compound & space group & theory & width of hyperbolic range [eV] & mean interband ε2 from 800 to 2500 nm \\
\hline
IrZr₆N₄ & Cmcm & DFT-r2SCAN & 0.00 & 40 \\
Zn₈AgPt₄ & Pmm2 & DFT-r2SCAN & 0.00 & 43 \\
Zn₃PtMg₂ & R3̄m & DFT-r2SCAN & 0.00 & 31 \\
BaMgPtAg & R3m & DFT-r2SCAN & 0.00 & 29 \\